| Compound | Symmetry | Case | Method | Remark | Result |
|---|---|---|---|---|---|
| Ba2ZrS2Te2 | I4/mmm | -3% uniaxial strain along [001] | GGA-PBEsol | - | ΔE vs. the undeformed cell 7.740 meV per atom; σ_uniaxial (tensile > 0) -2.780 GPa |
| Y₃Ru₃InGa₈ | Pm-3m, cubic | - | r²SCAN | - | elastic tensor component C11 188 GPa; elastic tensor component C12 86.8 GPa; elastic tensor component C44 78.6 GPa |
| C₁₇H₁₄ClFN₂O | P-1, triclinic | - | r2SCAN+rVV10 | - | electron band mass 39.00 m_e |
| TlCuOsCl₆ | C2, monoclinic | - | r2SCAN+rVV10 | - | occupied Os 5d band center relative to the valence band maximum -2.96 eV; number of 3p electrons per chlorine atom in filled states 5.4; occupied Cl 3p band center relative to the valence band maximum -3.95 eV |
| AlB5N6 | P3m1 | +2.25% biaxial strain in the (0001) plane | r²SCAN | without LO-TO splitting | highest optical phonon frequency at Γ 1256 cm⁻¹ |
| TeO₂(100) with a TiGa₃(101) overlayer | - | - | r2SCAN+rVV10 | this method failed a lab check: work of separation | ideal work of separation (W_sep) 2.53 J/m^2 |
| Yb₅Fe₄Al₁₇Si₆ | P4/mmm, tetragonal | - | r²SCAN | - | elastic tensor component C11 176 GPa; elastic tensor component C12 36.0 GPa; elastic tensor component C13 56.8 GPa; elastic tensor component C33 171 GPa; elastic tensor component C44 85.1 GPa; elastic tensor component C66 57.7 GPa |
| AuGaS₂ | Cc, monoclinic | S vacancy, 4a site (0.26, 0.17, 0.77), most favorable growth conditions for the defect | r2SCAN with HSE06 band edges | further charges may be stable | formation energy (charge +2, Fermi level at VBM) 1.62 eV; formation energy (charge 0, Fermi level at VBM) 1.44 eV; formation energy (charge -1, Fermi level at VBM) 2.92 eV; formation energy (charge -2, Fermi level at VBM) 5.09 eV; formation energy (charge -3, Fermi level at VBM) 7.66 eV |
| MnFe₄Co₆Ge | Imm2, orthorhombic | - | GGA-PBEsol | - | mean atomic volume 11 Å³/atom |
| Li8Po3Te | Pm-3m | - | r²SCAN | - | crystallographic density Dx 4.556 g cm⁻³; average nearest-neighbour interatomic distance 2.861 Å; cell parameter a 6.659 Å; average distance between Po and its 8 nearest neighbours 2.895 Å; average distance between Te and its 8 nearest neighbours 2.849 Å |
| Ga₂SbP | I-42d, tetragonal | Sb vacancy | r2SCAN with HSE06 band edges | further charges may be stable | transition level (-/+) above Ev 0.67 eV; transition level (-/+) below Ec 0.93 eV; transition level (3-/-) above Ev 1.21 eV; transition level (3-/-) below Ec 0.39 eV |
| largely disordered LaPd electrode on a-HfSiO₄, with 2 O/nm² at the interface | - | - | r²SCAN | a learned potential made the glass; this method failed its lab check | effective work function 3.655 eV |
| AgIn | P-6m2 | - | r²SCAN | - | density of states at the Fermi level 0.27 per eV per atom |
| Hf₂Co₃Ga₄ | Fmmm, orthorhombic | - | r²SCAN | - | number of 5d electrons per hafnium atom in filled states 3.1; barycentre of the filled part of the Hf 5d band referenced to the Fermi energy -2.50 eV; number of 3d electrons per cobalt atom in filled states 7.9; barycentre of the filled part of the Co 3d band referenced to the Fermi energy -1.87 eV; number of 4s electrons per gallium atom in filled states 1.1; barycentre of the filled part of the Ga 4s band referenced to the Fermi energy -6.83 eV |
| Co₂PtNi₂ | - | film, in (110) orientation,, around 7 Å in thickness, indices relative to the ordered structure's axes | BEEF-vdW | - | net magnetic moment μ 1.0 μ_B/atom |
| TlAcW2O8 | C2/c | - | r²SCAN | - | energy above the convex hull 0.0 meV per atom; cohesive energy 6.27 eV atom⁻¹; crystallographic density Dx 8.49 g cm⁻³; formation energy with SOC -2.558 eV atom⁻¹ |
| Sc3Mg3Pd2 | P-62m | - | r²SCAN | - | CIE L* 83; color coordinate a* 0.00; b* 9; metric chroma C*ab 9 |
| Mg₂Hg₂ZnTe₅ | R3m, rhombohedral | R3m site ordering, fraction of unlike pairs = 0% | PET-OMAD-S (machine-learned potential) | - | ΔE relative to the R3m ordered structure (25% unlike pairs) -0.565 meV per atom |
| Ba₂IrPdGe | P4/nmm, tetragonal | - | r²SCAN | - | shear elastic modulus 18.0 GPa; elastic modulus 47.6 GPa; Poisson's ratio 0.32; crystallographic density Dx 7.35 g cm⁻³; bulk modulus (K) 40.8 GPa; elastic anisotropy (universal index) 3.5 |
| Rb₃Sc₂CrS₆ | C2/m, monoclinic | - | r2SCAN + spin-orbit coupling | - | magnetic anisotropy energy density 0.0091 MJ/m³; magnetic anisotropy energy (MAE) 0.016 meV per magnetic atom; magnetic polarization J (spin only) 0.12 T |
| Nb₁₂Ga₃Si | Pmmm, orthorhombic | - | r²SCAN | - | mean Bader atomic volume of niobium 16.8 Å³; mean Bader atomic volume of gallium 17.6 Å³; mean Bader atomic volume of silicon 18.5 Å³ |
| iridium diphosphide (IrP₂) | P2₁/c, monoclinic | - | r²SCAN | - | avg. on-site spring constant k of Ir 380 N/m; avg. on-site spring constant k of P 274 N/m |
| Y₂Pt₄AlSi₃ | P-4m2, tetragonal | - | r²SCAN | - | shear elastic modulus 40.8 GPa; elastic modulus 113 GPa; Poisson's ratio 0.38; crystallographic density Dx 10.2 g cm⁻³; bulk modulus (K) 159 GPa; elastic anisotropy (universal index) 3.0 |
| Cs2RbLaCl6 | C2/m | - | HSE | - | computed smallest direct band-gap energy Eg,dir 6.59 eV; computed band gap including spin-orbit coupling 6.42 eV |